DFT results

Task: estimate the DFT (r2SCAN) result for Pd5Cu2Au5 in C2/m.
Answer: interband ε2 (3 eV) 10 and interband ε2 (5 eV) 5.1

Q: What does DFT (r2SCAN) give for Zr3AuC2 in P63/mmc?
A: The interband ε2 (0.5 eV) is 45, the interband ε2 (0.75 eV) is 35, the interband ε2 (1 eV) is 27, the interband ε2 (1.25 eV) is 22, the interband ε2 (1.5 eV) is 25 and the interband ε2 (2 eV) is 15.

Task: estimate the DFT (r2SCAN) result for NbIr in P4/mmm.
Answer: interband ε2 (3 eV) 28 and interband ε2 (5 eV) 14

Task: estimate the DFT (r2SCAN) result for TaRhPtCu in I-4m2.
Answer: interband ε2 (3 eV) 21 and interband ε2 (5 eV) 12

Task: estimate the DFT (r2SCAN) result for Ir2Si in Pnma.
Answer: interband ε2 (0.5 eV) 55, interband ε2 (0.75 eV) 45, interband ε2 (1 eV) 26, interband ε2 (1.25 eV) 29, interband ε2 (1.5 eV) 30 and interband ε2 (2 eV) 25

Q: What does DFT (r2SCAN) give for Nb5B2P in I4/mcm?
A: The interband ε2 (0.5 eV) is 65, the interband ε2 (0.75 eV) is 51, the interband ε2 (1 eV) is 41, the interband ε2 (1.25 eV) is 32, the interband ε2 (1.5 eV) is 27 and the interband ε2 (2 eV) is 23.

Q: What does DFT (r2SCAN) give for La2Zn7Sn in P-4m2?
A: The interband ε2 (0.5 eV) is 72, the interband ε2 (0.75 eV) is 38, the interband ε2 (1 eV) is 25, the interband ε2 (1.25 eV) is 21, the interband ε2 (1.5 eV) is 23 and the interband ε2 (2 eV) is 21.

Task: estimate the DFT (r2SCAN) result for Th2ScAl3 in P63/mmc.
Answer: interband ε2 (3 eV) 14 and interband ε2 (5 eV) 9.1

Task: estimate the DFT (r2SCAN) result for Y2CuSn in Amm2.
Answer: interband ε2 (3 eV) 8.3 and interband ε2 (5 eV) 10

Task: estimate the DFT (r2SCAN) result for InSn2 in C2/m.
Answer: interband ε2 (0.5 eV) 116, interband ε2 (0.75 eV) 69, interband ε2 (1 eV) 51, interband ε2 (1.25 eV) 45, interband ε2 (1.5 eV) 39 and interband ε2 (2 eV) 23

Q: What does r2SCAN+rVV10 give for Cs3In2I5Br2 in I4/mmm?
A: The interband ε2 (3 eV) is 0.90 and the interband ε2 (5 eV) is 2.6.

Task: estimate the DFT (r2SCAN) result for ScAu2Si in Cmcm.
Answer: interband ε2 (0.5 eV) 16, interband ε2 (0.75 eV) 14, interband ε2 (1 eV) 16, interband ε2 (1.25 eV) 24, interband ε2 (1.5 eV) 21 and interband ε2 (2 eV) 23